compound & symmetry & functional & result \\
\hline
Rb4GaBr5 & I4 & GGA-PBEsol & volume of the unit cell (20 atoms) 760.3 Å³ \\
Ba₂SrMnReO₈ & R3m & HISS & unit cell volume (hexagonal axes) 614.6 Å³; number of atoms in the cell 39 \\
Tl₂In₁₀Sn₃Te₁₉ & C2 & r²SCAN+rVV10 & cell volume V (Z = 2) 2468 Å³ \\
Cd₃Ga₂As₂Se₂S & Cm & r²SCAN & conventional cell volume 508.8 Å³; number of formula units Z 2; volume per atom 25.44 Å³ \\
LiB₁₂ & R3̄m & r²SCAN & conventional cell volume (hexagonal axes, Z = 3) 271.1 Å³; volume per atom 6.950 Å³ \\
TaNbRu2Cu4 & Pmm2 & r²SCAN & unit cell volume 109.2 Å³; number of atoms in the cell 8 \\
La4GaGe3 & Pmm2 & r²SCAN & volume of the conventional unit cell (Z = 1) 218.5 Å³; volume per atom 27.31 Å³ \\
BaZnSb & P4/nmm & r²SCAN & unit-cell volume (Z = 2) 185.3 Å³ \\
Ga₂Te₂Se & I4₁md & r²SCAN & unit-cell volume (20 atoms) 697.2 Å³ \\
Sr2SnNbO6 & P4/mmm & SevenNet-l3i5 (machine-learned potential) & cell volume V (10 atoms) 139.5 Å³ \\
SrBiO₂Br & Cmcm & GGA-PBEsol & cell volume V (Z = 4) 412.8 Å³; volume per atom 20.64 Å³ \\
vacancy-ordered double perovskite rubidium hexabromotellurate(IV) & Fm3̄m & r²SCAN+D3 & cell volume (36 atoms) 1239 Å³; volume per atom 34.42 Å³ \\
CsAs₃O₆ & P3̄m1 & r²SCAN+rVV10 & unit cell volume 183.3 Å³; number of atoms in the cell 10 \\
S (sulphur) & Cmmm & SevenNet-l3i5 (machine-learned potential) & volume of the unit cell (2 atoms) 34.06 Å³ \\
Cr₂TiO₅ & C2/c & r²SCAN & volume of the conventional unit cell (Z = 4) 323.5 Å³; volume per atom 10.11 Å³ \\
SrCu₂Sn₂ & I4/mmm & r²SCAN & conventional cell volume (10 atoms) 224.8 Å³ \\